Computed values

1. Mg$_3$HgSeTe$_3$ (space group Amm2, No. 38): LDA unit cell volume 502.5 Å³, number of formula units Z 2
2. RhMnCaP$_2$ (space group I$\bar{4}$m2, No. 119): HSE06 cell volume V (10 atoms) 150.7 Å³